At the rev-vdW-DF2 level, the tin sulfide SnS2 [Fd-3m, #227] shows a unit cell volume (Z = 16) of 1127 Å³. At the r2SCAN+rVV10 level, the strontium arsenide Sr3As4 [Fdd2, #43] shows a unit cell volume of 1584 Å³ and a number of atoms in the cell of 56. At the PET-OMat-S (machine-learned potential) level, HfNb2WN4 [P-6m2] shows a unit cell volume of 87.29 Å³ and a number of atoms in the cell of 8. At the PET-OMat-S (machine-learned potential) level, Al3B2As5 [R3m, #160] shows a unit cell volume (hexagonal axes, 30 atoms) of 589.5 Å³. At the PBEsol level, TiVSi4 [F222] shows a unit cell volume of 313.9 Å³ and a number of atoms in the cell of 24. According to HSEsol, the titanium cobalt germanide TiCoGe [Pnma, #62] has a unit cell volume of 157.0 Å³ and a number of formula units Z of 4. According to r2SCAN, CaMgSiO4 [C2/c, #15] has a unit cell volume (56 atoms) of 629.4 Å³ and a volume per atom of 11.24 Å³. According to vdW-DF3-opt2, rutile TiO2 has a unit cell volume of 62.70 Å³ and a number of formula units Z of 2. According to r2SCAN+D4, La2Ag intermetallic [I4/mmm, #139] has a unit cell volume (Z = 2) of 179.9 Å³. According to MACE-MPA-0+D3(BJ) (machine-learned potential), Mg2PbSeS2 [C2/m] has a unit cell volume of 502.1 Å³ and a number of formula units Z of 4. At the r2SCAN+D3(BJ) level, Ga3Te2Se [C2/m, #12] shows a unit cell volume of 692.7 Å³ and a number of atoms in the cell of 24. At the r2SCAN+rVV10 level, ScB3S6 [P63/m] shows a unit cell volume of 430.8 Å³, a number of formula units Z of 2 and a volume per atom of 21.54 Å³. According to PBEsol, the vanadium phosphide VP [I41md, #109] has a unit cell volume (8 atoms) of 102.9 Å³. At the EAM (force field) level, Ti4Cu5Ni intermetallic [P4/mmm, #123] shows a unit cell volume (10 atoms) of 141.3 Å³. According to r2SCAN, the gallium aluminum selenide GaAlSe3 [C2/m, #12] has a unit cell volume of 447.3 Å³, a number of formula units Z of 4 and a volume per atom of 22.36 Å³. According to PBEsol, the magnesium nickel silicide Mg2Ni2Si3 [C2/m, #12] has a unit cell volume (14 atoms) of 194.4 Å³. At the PET-OMat-S (machine-learned potential) level, Fe5Pt4Co intermetallic [P4/mmm, #123] shows a unit cell volume of 134.9 Å³ and a number of formula units Z of 1. According to PET-MAD-S 1.6 (machine-learned potential), Ge2SnN4 [R3m, #160] has a unit cell volume (hexagonal axes) of 462.8 Å³ and a number of atoms in the cell of 42. According to MACE-MPA-0 (machine-learned potential), the tin platinum telluride Sn3PtTe8 [P-3m1, #164] has a unit cell volume of 357.8 Å³ and a number of atoms in the cell of 12. At the PET-OMat-S (machine-learned potential) level, the potassium lanthanum tin sulfide KLaSn2S6 [P4/mmm, #123] shows a unit cell volume of 254.9 Å³ and a number of atoms in the cell of 10. According to r2SCAN, Co2Si-type Sr2Ge has a unit cell volume (12 atoms) of 404.2 Å³. According to r2SCAN+D3, LaCuOTe [P4/nmm, #129] has a unit cell volume of 160.4 Å³ and a number of atoms in the cell of 8. At the r2SCAN level, the copper sulfide CuS [C2/m, #12] shows a unit cell volume of 124.6 Å³ and a number of formula units Z of 4. At the PBE level, TaNbV intermetallic [Imma, #74] shows a unit cell volume of 202.9 Å³ and a number of formula units Z of 4. According to r2SCAN, BaSrZrNbO6 [F-43m] has a unit cell volume of 560.9 Å³ and a number of atoms in the cell of 40. At the r2SCAN level, Sn3GeSi [R3m] shows a unit cell volume (hexagonal axes, 30 atoms) of 882.3 Å³. At the r2SCAN level, Mg2Y2Cu2AsP3 [Cm, #8] shows a unit cell volume of 385.7 Å³ and a number of formula units Z of 2. According to SevenNet-0+D3(BJ) (machine-learned potential), HfSiO4 [F-43m, #216] has a unit cell volume of 556.7 Å³ and a number of formula units Z of 4. At the MS-PBEl level, the niobium molybdenum oxide Nb2MoO8 [Cmm2, #35] shows a unit cell volume of 315.4 Å³, a number of atoms in the cell of 22 and a volume per atom of 14.33 Å³. At the r2SCAN+rVV10 level, Pr2Cu2Sn3 intermetallic [Cmcm, #63] shows a unit cell volume (Z = 4) of 650.2 Å³. At the OFR2 level, V2SbS [R3m, #160] shows a unit cell volume (hexagonal axes, Z = 3) of 192.7 Å³. At the r2SCAN level, the iron cobalt silicide FeCoSi [Pnma, #62] shows a unit cell volume of 132.4 Å³ and a number of atoms in the cell of 12.